* C$_{37}$H$_{28}$O$_4$ (I-4): r2SCAN+rVV10 energy above the convex hull 323 meV atom⁻¹, cohesive energy E$_c$ 5.20 eV/atom, ρ 1.26 g cm⁻³
* Cs$_3$Cu$_2$F$_9$K (P-3m1): r2SCAN meta-GGA energy above the convex hull 43 meV atom⁻¹, cohesive energy E$_c$ 3.71 eV/atom, ρ 4.90 g cm⁻³
* K3ScU2S6 (C2/m): r2SCAN+rVV10 energy above the convex hull 17 meV atom⁻¹, cohesive energy E$_c$ 4.97 eV/atom, ρ 4.50 g cm⁻³, formation energy with SOC -1.836 eV/atom
* CeKLiO$_3$ (P2$_1$/m): r2SCAN meta-GGA energy above the convex hull 38 meV atom⁻¹, cohesive energy E$_c$ 5.20 eV/atom, ρ 4.01 g cm⁻³
* Cu$_2$Se$_4$W (P-42m): r2SCAN+rVV10 energy above the convex hull 14 meV atom⁻¹, cohesive energy E$_c$ 4.28 eV/atom, ρ 6.22 g cm⁻³, formation energy with SOC -0.350 eV/atom
* Ag$_2$F$_8$PbTi (P2/m): r2SCAN meta-GGA energy above the convex hull 53 meV atom⁻¹, cohesive energy E$_c$ 4.23 eV/atom, ρ 5.74 g cm⁻³, formation energy with SOC -2.504 eV/atom
* Cl$_6$In$_3$KTl$_2$ (C2/m): r2SCAN+rVV10 energy above the convex hull 85 meV atom⁻¹, cohesive energy E$_c$ 3.02 eV/atom, ρ 4.41 g cm⁻³, formation energy with SOC -1.196 eV/atom
* C$_3$H$_9$Cl$_4$SSb (C2/c): r2SCAN+rVV10 energy above the convex hull 0.0 meV atom⁻¹, cohesive energy E$_c$ 3.54 eV/atom, ρ 2.21 g cm⁻³, formation energy with SOC -0.469 eV/atom